Computed values

r2SCAN+D3(BJ) run on Sn4TiS4Se6 (space group No. 156), pressure: 2 GPa finished: lattice constant a = 3.685 Å, lattice constant c = 29.16 Å, density = 5.448 g/cm³, mean distance to the nearest neighbour = 2.596 Å, shortest distance from Sn to its first shell of neighbours = 2.573 Å, longest distance from Sn to its first shell of neighbours = 2.668 Å
r2SCAN+rVV10 and r2SCAN run on AgGaGeSe4 (space group No. 82) (remark: signs depend on the cell's orientation) finished: piezoelectric strain coefficient (d14) = -5.5 pC/N, piezoelectric strain coefficient (d15) = -3.0 pC/N, piezoelectric strain coefficient (d31) = 1.7 pC/N, piezoelectric strain coefficient (d36) = -7.2 pC/N